[r2SCAN+rVV10] NiNb2S5 (Cmcm): unit cell volume = 630.1 Å³, number of formula units Z = 4, volume per atom = 19.69 Å³